Computed values

compound; space group; theory; result
vanadium oxide (VO2); P4/nmm; r2SCAN+U; volume of the unit cell (Z = 2) 63.78 Å³
hafnium silicide (Hf3Si2); P4/mbm; r2SCAN0; "volume of the unit cell (10 atoms) 179.4 Å³; volume per atom 17.94 Å³"
SbB3N4; Pmm2; GFN1-xTB (tight binding); volume of the unit cell (Z = 1) 106.9 Å³
Ta-V-Rh-Ni compound TaV2Rh3Ni6; C2/m; hybrid DFT (HSE06); volume of the unit cell (24 atoms) 289.3 Å³
orthorhombic VBaS3; Cmc2_1; r2SCAN+rVV10; "volume of the unit cell (Z = 4) 448.2 Å³; volume per atom 22.41 Å³"
C7H5BrO2; P2_1/c; r2SCAN+rVV10; "volume of the unit cell 628.2 Å³; number of formula units Z 4"
Cu2Sb; P4/nmm; hybrid DFT (HSE06); "volume of the unit cell 98.72 Å³; number of atoms in the cell 6; volume per atom 16.45 Å³"
titanium rhodium phosphide (TiRhP); Pnma; DFT (r2SCAN); "volume of the unit cell 164.0 Å³; number of formula units Z 4"
CSe2; Pbcn; r2SCAN+rVV10; volume of the unit cell (Z = 4) 348.5 Å³
Ti-W compound TiW; Pm-3m; DFT (r2SCAN); volume of the unit cell (2 atoms) 31.83 Å³
lanthanum yttrium oxide (La4Y2O9); R3; DFT (PBEsol); "volume of the unit cell (hexagonal axes) 678.5 Å³; number of atoms in the cell 45"
AlLiSiC2; P2_1/c; DFT (r2SCAN); "volume of the unit cell 214.2 Å³; number of formula units Z 4; volume per atom 10.71 Å³"
lanthanum sulfide (La2S3); R-3; DFT (PBEsol); volume of the unit cell (hexagonal axes, Z = 6) 914.7 Å³
indium aluminum nitride (InAl4N5); Cc; hybrid DFT (HSE06); "volume of the unit cell 449.6 Å³; number of formula units Z 4"
Sr3Te4O11; P-1; DFT (r2SCAN); volume of the unit cell (Z = 2) 604.1 Å³
Fe-Pd-Ni compound Fe3Pd3Ni2; Pmmm; SevenNet-0 (machine-learned potential); volume of the unit cell (8 atoms) 104.1 Å³